First-principles data

SrLa2ZnO5 (Ccce) by r2SCAN -> magnetic moment per formula unit 0.00 μB
TlKCl4 (P2_1/c, no. 14) by r2SCAN -> net moment per formula unit 0.00 μB
GeSi3 (P-3m1, no. 164) by r2SCAN -> magnetic moment 0.00 μB per formula unit
FeBi2MnO6 (R-3, no. 148) by LDA+U (remark: another spin order may be lower) -> net moment 7.00 μB/formula unit
ZnCu4Pt3 (P6_3/mmc, no. 194) by r2SCAN -> total moment μ_tot 0.00 μB per formula unit
Cr2CaK3O8H (C2/m, no. 12) by r2SCAN+U -> total spin moment 0.00 μB/formula unit
Na2GeTaO5F (Pc, no. 7) by r2SCAN -> net magnetic moment 0.00 μB/formula unit
Li3Zn2B2O5(BO3) (Amm2) by r2SCAN -> total magnetic moment per formula unit 0.00 μB
TaFe2 (Fd-3m) by PBE -> net magnetic moment 2.28 μB per formula unit
SnNi4SiO8 (F-43m, no. 216) by PBEsol+SOC (remark: another spin order may be lower) -> total magnetic moment per formula unit 7.99 Bohr magnetons
LiSb3O4I2 (Amm2, no. 38) by r2SCAN+rVV10 -> magnetic moment 0.00 μB per formula unit
CuPt2Ir2 (P-3m1, no. 164) by r2SCAN -> total spin moment 0.00 μB per formula unit
CsOCN (Ima2, no. 46) by r2SCAN -> magnetic moment 0.00 μB per formula unit
NiMnCeGe2 (I-4m2, no. 119) by MS-PBEl (remark: another spin order may be lower) -> total moment μ_tot 4.62 μB per formula unit
BaSr2V6O15 (C2) by PBE+U -> net moment 0.00 μB/formula unit
Mg3B2N4 (I2_13, no. 199) by r2SCAN -> total magnetic moment 0.00 μB per formula unit